Computed values

compound & symmetry & functional & optical dielectric constant (real part, 633 nm) & imaginary part of the relative permittivity at 633 nm \\
\hline
WCo2RuP4 & P-6m2 & DFT (r2SCAN) & -2.5 & 19 \\
SmNiGa2 & Cmmm & DFT (r2SCAN) & -3.5 & 13 \\
Hf2Pt3Zn & P4mm & DFT (r2SCAN) & 12 & 13 \\
La2RhGa3 & Cm & DFT (r2SCAN) & -1.6 & 19 \\